Ti2IrPt in P4/mmm by r²SCAN → unit cell volume (4 atoms) 60.44 Å³, volume per atom 15.11 Å³